MACE-MPA-0 (machine-learned potential) run on Nb2O5 [Pmmn] finished: conventional cell volume = 206.1 Å³, number of formula units Z = 2
r²SCANh run on CdCu₁₆Sr₇Si₈Se₃₂ [C2, no. 5] finished: conventional cell volume (128 atoms) = 3023 Å³, volume per atom = 23.62 Å³
r²SCAN run on ZrZnSr₂S₅ [Cmc2₁, no. 36] finished: conventional cell volume (Z = 4) = 825.1 Å³, volume per atom = 22.92 Å³
rev-vdW-DF2 run on GeCl₂ [P2₁/c, no. 14] finished: conventional cell volume = 331.9 Å³, number of atoms in the cell = 12
HSE06+D3 run on MoTe₂ [P6₃/mmc, no. 194] finished: conventional cell volume (6 atoms) = 141.3 Å³
r²SCAN run on ordered BaMg₀.₅Zn₀.₅ [Fm3̄m, no. 225] finished: conventional cell volume = 607.7 Å³, number of atoms in the cell = 16, volume per atom = 37.98 Å³
WC run on antiperovskite Sc3InN [Pm-3m] finished: conventional cell volume (Z = 1) = 86.08 Å³
r²SCAN+rVV10 run on ZrFe₂S₇ [Pmn2₁, no. 31] finished: conventional cell volume = 663.2 Å³, number of atoms in the cell = 40
LAK run on α-GaAgO₂ finished: conventional cell volume (hexagonal axes) = 150.2 Å³, number of formula units Z = 3, volume per atom = 12.52 Å³
r²SCANh run on CuCaO₂ [P4/mmm, no. 123] finished: conventional cell volume (Z = 1) = 46.40 Å³, volume per atom = 11.60 Å³
r²SCAN run on MgNbAu2 [P4/mmm] finished: conventional cell volume = 69.52 Å³, number of formula units Z = 1
r²SCAN+U run on V6O13 [C2/m] finished: conventional cell volume = 434.7 Å³, number of atoms in the cell = 38